Within r2SCAN+U, KLuCoO3 (Cmcm) is found to have an electron effective mass along [001] of 2.0 m₀ and an a-axis electron effective mass of 2.8 m₀. 1T-PtS2 (P-3m1) was studied in r2SCAN+rVV10, where its in-plane electron effective mass m*ab equals 0.34 m₀ and its electron effective mass along [001] equals 0.36 m₀.